DFT-r2SCAN run on Gd6IrO12 (R-3) finished: electrons per atom (filled shells, Gd 5d) = 1.2, band centre from the valence band top (filled shells, Gd 5d) = -2.50 eV, electrons per atom (filled shells, Gd 4f) = 7.1, band centre from the valence band top (filled shells, Gd 4f) = -2.23 eV, electrons per atom (filled shells, Ir 5d) = 6.0, band centre from the valence band top (filled shells, Ir 5d) = -4.76 eV